First-principles data

LaPt2SbAs in No. 129 by r²SCAN+SOC → cell volume V 213.3 Å³, number of formula units Z 2
chalcopyrite copper indium diselenide by HSE06 → unit cell volume (Z = 4) 398.0 Å³, volume per atom 24.88 Å³
HgCdSeTe in No. 156 by GGA-PBEsol → unit cell volume 125.2 Å³, number of formula units Z 1
fcc La in Fm-3m by RPBE → volume of the conventional unit cell 155.6 Å³, number of atoms in the cell 4
Mn6Sn2CN in No. 12 by GGA-PBEsol → volume of the unit cell 243.2 Å³, number of atoms in the cell 20
D022 VNi3 by PBE0 → unit cell volume (8 atoms) 85.92 Å³, volume per atom 10.74 Å³
CdI2-type iron(II) iodide by rev-vdW-DF2 → cell volume V (Z = 1) 91.17 Å³
Hf2TiMo3C6 (hafnium titanium molybdenum carbide) in No. 193 by r²SCAN → cell volume 259.9 Å³, number of formula units Z 2
HfSiSe4 in P-4m2 by GGA-PBE → conventional cell volume 140.2 Å³, number of atoms in the cell 6
SbGa3P4 in No. 156 by GFN1-xTB (tight binding) → unit cell volume 188.7 Å³, number of formula units Z 1
TiCoNi2H (titanium cobalt nickel hydride) in No. 123 by r²SCAN → conventional cell volume (Z = 1) 47.10 Å³
CsZnInAs2 (cesium zinc indium arsenide) in No. 14 by HSE06+D3 → cell volume (20 atoms) 532.2 Å³